Computed values

HSE06 + SOC run on Ca2GeO4 (space group Pnma), electrons finished: highest power factor normalised by the relaxation time at 300 K = 2.8 ×10¹⁰ W/(m K² s), highest power factor normalised by the relaxation time at 600 K = 7.8 ×10¹⁰ W/(m K² s), highest power factor normalised by the relaxation time at 900 K = 14 ×10¹⁰ W/(m K² s)
HSE06 + SOC run on Mg4TeSe3 (space group R3m), electrons finished: maximum power factor divided by relaxation time at 900 K with a Seebeck coefficient magnitude of at least 100 μV/K = 9.3 ×10¹⁰ W/(m K² s)
HSE06 + SOC run on 6H-perovskite Ba3MgSb2O9, free holes finished: highest power factor normalised by the relaxation time at 300 K = 13 ×10¹⁰ W/(m K² s), highest power factor normalised by the relaxation time at 600 K = 23 ×10¹⁰ W/(m K² s), highest power factor normalised by the relaxation time at 900 K = 30 ×10¹⁰ W/(m K² s)
HSE06 + SOC run on Ba2LuBiO6 (space group R-3, No. 148), negative charge carriers (e⁻) finished: maximum power factor divided by relaxation time at 300 K with a Seebeck coefficient magnitude of at least 100 μV/K = 2.5 ×10¹⁰ W/(m K² s), maximum power factor divided by relaxation time at 600 K with a Seebeck coefficient magnitude of at least 100 μV/K = 12 ×10¹⁰ W/(m K² s)
r²SCAN + SOC run on Cu2AlBS4 (space group I-4, No. 82), negative charge carriers (e⁻) finished: maximum power factor divided by relaxation time at 300 K with a Seebeck coefficient magnitude of at least 100 μV/K = 3.0 ×10¹⁰ W/(m K² s), maximum power factor divided by relaxation time at 600 K with a Seebeck coefficient magnitude of at least 100 μV/K = 29 ×10¹⁰ W/(m K² s)
HSE06 + SOC run on keatite SiO2, free holes (remark: The holes are so heavy that they may hop rather than move in bands, which the calculation assumes) finished: highest power factor normalised by the relaxation time at 300 K = 9.7 ×10¹⁰ W/(m K² s), highest power factor normalised by the relaxation time at 600 K = 9.6 ×10¹⁰ W/(m K² s), highest power factor normalised by the relaxation time at 900 K = 10 ×10¹⁰ W/(m K² s)
r²SCAN + SOC run on SrCuScSeS2 (space group Cmcm, No. 63), free holes (remark: The undoped crystal's own electrons and holes change the coefficient by 10 μV/K or more up to 10¹⁸ per cm³ at 900 K, and the second set's often at heavier doping and lower temperature too. Those values hang on the gap, and on giving electrons and holes the same relaxation time. r2SCAN usually makes a gap too narrow. HSE06 gives these bands a gap of 1.68 eV) finished: maximum power factor divided by relaxation time at 300 K with a Seebeck coefficient magnitude of at least 100 μV/K = 8.7 ×10¹⁰ W/(m K² s)
HSE06 + SOC run on Ag3AsO4 (space group R3c, No. 161), free holes finished: highest power factor normalised by the relaxation time at 300 K = 17 ×10¹⁰ W/(m K² s), highest power factor normalised by the relaxation time at 600 K = 24 ×10¹⁰ W/(m K² s), highest power factor normalised by the relaxation time at 900 K = 25 ×10¹⁰ W/(m K² s)
HSE06 + SOC run on KZn4Sb3O12 (space group R3, No. 146), free holes (remark: The holes are so heavy that they may hop rather than move in bands, which the calculation assumes) finished: highest power factor normalised by the relaxation time at 300 K = 13 ×10¹⁰ W/(m K² s), highest power factor normalised by the relaxation time at 600 K = 15 ×10¹⁰ W/(m K² s), highest power factor normalised by the relaxation time at 900 K = 15 ×10¹⁰ W/(m K² s)
r²SCAN + SOC run on GeTe2 (space group I-42d, No. 122), free holes (remark: The undoped crystal's own electrons and holes change the coefficient by 10 μV/K or more up to 10¹⁹ per cm³ at 600 K and up to 10²⁰ at 900 K, and the second set's often at heavier doping and lower temperature too. Those values, of which some even have their sign reversed, hang on the gap, and on giving electrons and holes the same relaxation time. r2SCAN usually makes a gap too narrow. HSE06 gives these bands a gap of 0.61 eV) finished: maximum power factor divided by relaxation time at 300 K with a Seebeck coefficient magnitude of at least 100 μV/K = 3.4 ×10¹⁰ W/(m K² s), maximum power factor divided by relaxation time at 600 K with a Seebeck coefficient magnitude of at least 100 μV/K = 24 ×10¹⁰ W/(m K² s)
r²SCAN + SOC run on BaSrZnP2 (space group Cmc21, No. 36), free holes (remark: The undoped crystal's own electrons and holes change the coefficient by 10 μV/K or more up to 10¹⁸ per cm³ at 900 K, and the second set's often at heavier doping and lower temperature too. Those values hang on the gap, and on giving electrons and holes the same relaxation time. r2SCAN usually makes a gap too narrow. HSE06 gives these bands a gap of 1.28 eV) finished: maximum power factor divided by relaxation time at 300 K with a Seebeck coefficient magnitude of at least 100 μV/K = 4.2 ×10¹⁰ W/(m K² s)
HSE06 + SOC run on RhPO4 (space group Imma, No. 74), free holes finished: highest power factor normalised by the relaxation time at 300 K = 7.1 ×10¹⁰ W/(m K² s), highest power factor normalised by the relaxation time at 600 K = 10 ×10¹⁰ W/(m K² s), highest power factor normalised by the relaxation time at 900 K = 12 ×10¹⁰ W/(m K² s)
HSE06 + SOC run on Rb2SrCr2O8 (space group R-3m, No. 166), free holes finished: highest power factor normalised by the relaxation time at 300 K = 11 ×10¹⁰ W/(m K² s), highest power factor normalised by the relaxation time at 600 K = 19 ×10¹⁰ W/(m K² s), highest power factor normalised by the relaxation time at 900 K = 20 ×10¹⁰ W/(m K² s)
HSE06 + SOC run on CuIrSiS4 (space group Imma, No. 74), free holes finished: highest power factor normalised by the relaxation time at 300 K = 25 ×10¹⁰ W/(m K² s), highest power factor normalised by the relaxation time at 600 K = 46 ×10¹⁰ W/(m K² s), highest power factor normalised by the relaxation time at 900 K = 56 ×10¹⁰ W/(m K² s)
r²SCAN + SOC run on BPSe4 (space group I-4, No. 82), negative charge carriers (e⁻) finished: highest power factor normalised by the relaxation time at 300 K = 4.5 ×10¹⁰ W/(m K² s), highest power factor normalised by the relaxation time at 600 K = 12 ×10¹⁰ W/(m K² s), highest power factor normalised by the relaxation time at 900 K = 19 ×10¹⁰ W/(m K² s)
HSE06 + SOC run on CuAu-ordered GaSb0.5As0.5 (space group P-4m2, No. 115), free holes finished: highest power factor normalised by the relaxation time at 300 K = 4.3 ×10¹⁰ W/(m K² s), highest power factor normalised by the relaxation time at 600 K = 17 ×10¹⁰ W/(m K² s), highest power factor normalised by the relaxation time at 900 K = 37 ×10¹⁰ W/(m K² s)
HSE06 + SOC run on PdSiSe3 (space group C2/m, No. 12), negative charge carriers (e⁻) finished: highest power factor normalised by the relaxation time at 300 K = 7.1 ×10¹⁰ W/(m K² s), highest power factor normalised by the relaxation time at 600 K = 22 ×10¹⁰ W/(m K² s), highest power factor normalised by the relaxation time at 900 K = 39 ×10¹⁰ W/(m K² s)
HSE06 + SOC run on BaTe3 (space group P-421m, No. 113), negative charge carriers (e⁻) finished: highest power factor normalised by the relaxation time at 300 K = 9.7 ×10¹⁰ W/(m K² s), highest power factor normalised by the relaxation time at 600 K = 24 ×10¹⁰ W/(m K² s), highest power factor normalised by the relaxation time at 900 K = 39 ×10¹⁰ W/(m K² s)
r²SCAN + SOC run on Ba3Ti2O7 (space group Fmm2, No. 42), negative charge carriers (e⁻) finished: highest power factor normalised by the relaxation time at 300 K = 11 ×10¹⁰ W/(m K² s), highest power factor normalised by the relaxation time at 600 K = 22 ×10¹⁰ W/(m K² s), highest power factor normalised by the relaxation time at 900 K = 34 ×10¹⁰ W/(m K² s)
r²SCAN + SOC run on β-AuSe, negative charge carriers (e⁻) (remark: The undoped crystal's own electrons and holes change the coefficient by 10 μV/K or more up to 10²⁰ per cm³ at 300 K, up to 10²⁰ at 600 K and up to 10²⁰ at 900 K, and the second set's often at heavier doping and lower temperature too. Those values hang on the overlap, and on giving electrons and holes the same relaxation time. r2SCAN can close a real gap. HSE06 gives these bands a gap of 0.15 eV) finished: highest power factor normalised by the relaxation time at 300 K = 5.9 ×10¹⁰ W/(m K² s), highest power factor normalised by the relaxation time at 600 K = 16 ×10¹⁰ W/(m K² s), highest power factor normalised by the relaxation time at 900 K = 28 ×10¹⁰ W/(m K² s)
HSE06 run on ErPtSb (space group F-43m, No. 216), negative charge carriers (e⁻) finished: highest power factor normalised by the relaxation time at 300 K = 22 ×10¹⁰ W/(m K² s), highest power factor normalised by the relaxation time at 600 K = 64 ×10¹⁰ W/(m K² s), highest power factor normalised by the relaxation time at 900 K = 110 ×10¹⁰ W/(m K² s)
r²SCAN + SOC run on MgHg2S3 (space group Imm2, No. 44), free holes (remark: The undoped crystal's own electrons and holes change the coefficient by 10 μV/K or more up to 10¹⁸ per cm³ at 900 K, and the second set's often at heavier doping and lower temperature too. Those values hang on the gap, and on giving electrons and holes the same relaxation time. r2SCAN usually makes a gap too narrow. HSE06 gives these bands a gap of 1.53 eV) finished: highest power factor normalised by the relaxation time at 300 K = 12 ×10¹⁰ W/(m K² s), highest power factor normalised by the relaxation time at 600 K = 37 ×10¹⁰ W/(m K² s), highest power factor normalised by the relaxation time at 900 K = 62 ×10¹⁰ W/(m K² s)
r²SCAN + SOC run on Cu2In2SeS3 (space group C2, No. 5), negative charge carriers (e⁻) (remark: The undoped crystal's own electrons and holes change the coefficient by 10 μV/K or more up to 10¹⁸ per cm³ at 600 K and up to 10¹⁹ at 900 K, and the second set's often at heavier doping and lower temperature too. Those values hang on the gap, and on giving electrons and holes the same relaxation time. r2SCAN usually makes a gap too narrow. HSE06 gives these bands a gap of 1.09 eV) finished: highest power factor normalised by the relaxation time at 300 K = 0.98 ×10¹⁰ W/(m K² s), highest power factor normalised by the relaxation time at 600 K = 2.8 ×10¹⁰ W/(m K² s), highest power factor normalised by the relaxation time at 900 K = 5.5 ×10¹⁰ W/(m K² s)
HSE06 + SOC run on GeSe2 (space group Ibam, No. 72), negative charge carriers (e⁻) finished: maximum power factor divided by relaxation time at 600 K with a Seebeck coefficient magnitude of at least 100 μV/K = 7.6 ×10¹⁰ W/(m K² s), maximum power factor divided by relaxation time at 900 K with a Seebeck coefficient magnitude of at least 100 μV/K = 15 ×10¹⁰ W/(m K² s)
HSE06 + SOC run on Ba5Sb2OSe (space group P4/mmm), holes finished: maximum power factor divided by relaxation time at 900 K with a Seebeck coefficient magnitude of at least 100 μV/K = 11 ×10¹⁰ W/(m K² s)
r²SCAN + SOC run on MoO3 (space group Pna21, No. 33), free holes finished: highest power factor normalised by the relaxation time at 300 K = 36 ×10¹⁰ W/(m K² s), highest power factor normalised by the relaxation time at 600 K = 58 ×10¹⁰ W/(m K² s), highest power factor normalised by the relaxation time at 900 K = 70 ×10¹⁰ W/(m K² s)
HSE06 + SOC run on Sr2Hf7O16 (space group R-3, No. 148), free holes finished: highest power factor normalised by the relaxation time at 300 K = 6.8 ×10¹⁰ W/(m K² s), highest power factor normalised by the relaxation time at 600 K = 13 ×10¹⁰ W/(m K² s)
HSE06 + SOC run on ScCu4In (space group F-43m, No. 216), negative charge carriers (e⁻) finished: highest power factor normalised by the relaxation time at 300 K = 2.4 ×10¹⁰ W/(m K² s), highest power factor normalised by the relaxation time at 600 K = 11 ×10¹⁰ W/(m K² s), highest power factor normalised by the relaxation time at 900 K = 25 ×10¹⁰ W/(m K² s)
HSE06 + SOC run on Bi2O2(SO4) (space group C2/c, No. 15), negative charge carriers (e⁻) finished: highest power factor normalised by the relaxation time at 300 K = 5.3 ×10¹⁰ W/(m K² s), highest power factor normalised by the relaxation time at 600 K = 16 ×10¹⁰ W/(m K² s), highest power factor normalised by the relaxation time at 900 K = 25 ×10¹⁰ W/(m K² s)
HSE06 + SOC run on Sr2CaS3 (space group P-3m1, No. 164), free holes finished: highest power factor normalised by the relaxation time at 300 K = 8.7 ×10¹⁰ W/(m K² s)
r²SCAN + SOC run on h-BN (space group P63/mmc), holes finished: highest power factor normalised by the relaxation time at 300 K = 35 ×10¹⁰ W/(m K² s), highest power factor normalised by the relaxation time at 600 K = 73 ×10¹⁰ W/(m K² s), highest power factor normalised by the relaxation time at 900 K = 110 ×10¹⁰ W/(m K² s)
r²SCAN + SOC run on LaAlTeO6 (space group P-31c, No. 163), negative charge carriers (e⁻) finished: highest power factor normalised by the relaxation time at 300 K = 3.5 ×10¹⁰ W/(m K² s), highest power factor normalised by the relaxation time at 600 K = 8.6 ×10¹⁰ W/(m K² s), highest power factor normalised by the relaxation time at 900 K = 13 ×10¹⁰ W/(m K² s)